r2SCAN gives AuNiBaP (P4/nmm) a volume of 21.7 Å³ per atom.